We ran HSE06 on O on P's site next to a vacancy of P in zinc-blende GaP in F-43m (remark: O_P–v_P(-2) can rearrange into a lower defect; O_P–v_P can rearrange into a lower defect) and found that its total magnetization for charge state q = -2 is 0 μB.

When the complex formed by a F atom occupying an O lattice site and a Ga atom occupying a Hf lattice site in HZO in Pc, monoclinic (an ordered alloy) is calculated with HSE06 (remark: the host may rearrange around F_O–Ga_Hf(-2)), the total magnetization for charge state q = -2 is 0 μB.

We ran HSE06 on Ga on Zn's site next to Li on Zn's site in InGaZnO4 in P2/m (an ordered alloy) and found that its total magnetization for charge state q = +1 is 1 μB and its total magnetization for charge state q = 0 is 0 μB.

When a P atom occupying a Si lattice site in orthorhombic disilicon dinitride oxide in Cmc21, orthorhombic is calculated with HSE06 (remark: some electrons of P_Si(-3) may be the host's own), the total magnetization for charge state q = -3 is 0 μB.

We ran HSE06 on the complex formed by a C atom occupying a N lattice site and an O atom occupying a N lattice site in wurtzite gallium nitride in P63mc, hexagonal and found that its total magnetization for charge state q = +1 is 1 μB and its total magnetization for charge state q = 0 is 0 μB.

We ran HSE06 on Mg on Ge's site in α-quartz GeO2 in P3121 and found that its total magnetization for charge state q = -1 is 1 μB and its total magnetization for charge state q = -2 is 0 μB.

We ran HSE06 on a Nb atom occupying a Ti lattice site in rutile (titanium dioxide) (remark: sensitive to the host's soft mode) and found that its total magnetization for charge state q = +1 is 0 μB and its total magnetization for charge state q = 0 is 1 μB.

When a Ga atom occupying a P lattice site in zinc-blende indium phosphide is calculated with HSE06 (remark: Ga_P(+1) can rearrange into a lower defect), the total magnetization for charge state q = +1 is 3 μB.

When the complex formed by a C interstitial and F in an interstitial position in 4H-silicon carbide in P63mc, hexagonal is calculated with HSE06 (remark: the host may rearrange around C_i–F_i(+1)), the total magnetization for charge state q = +1 is 0 μB.

We ran HSE06 on the complex formed by a substitutional In atom and a substitutional Sb atom in diamond-cubic germanium and found that its total magnetization for charge state q = 0 is 0 μB.

We ran HSE06 on the complex formed by a Cu atom occupying a Zn lattice site and a Ga atom occupying a Zn lattice site in zincite (zinc oxide) and found that its total magnetization for charge state q = +1 is 1 μB and its total magnetization for charge state q = 0 is 0 μB.

When Be on B's site next to a vacancy of B in BN in F-43m is calculated with HSE06 (remark: Be_B–v_B(-3) may not be converged; Be_B–v_B can rearrange into a lower defect), the total magnetization for charge state q = -3 is 1 μB.

We ran HSE06 on the complex formed by a vacant Ge site and O in an interstitial position in zinc-blende SiGe (an ordered alloy) (remark: the host may rearrange around v_Ge–O_i(-1); v_Ge–O_i can rearrange into a lower defect) and found that its total magnetization for charge state q = -1 is 1 μB.

When the complex formed by a Lu atom occupying a Hf lattice site and a S atom occupying an O lattice site in baddeleyite-type hafnium oxide is calculated with HSE06 (remark: a level of Lu_Hf–S_O may be missing), the total magnetization for charge state q = +3 is 0 μB, the total magnetization for charge state q = +1 is 0 μB and the total magnetization for charge state q = -1 is 0 μB.